Simulation summary

Within r2SCAN, of the electrons alone, at long wavelengths, BeHfF6 [Cmcm] is found to have a n of 1.428 and a birefringence of 0.056.